First-principles data

- Ti<sub>5</sub>NbRu<sub>4</sub> (space group P4/mmm, #123), ruthenium-99 Mössbauer spectra: r²SCAN ⟨δ⟩ relative to Ru metal 0.04 mm/s
- V<sub>5</sub>Ru<sub>4</sub>Pt (space group P4/mmm, #123), ruthenium-99 Mössbauer spectra: r²SCAN ⟨δ⟩ relative to Ru metal 0.11 mm/s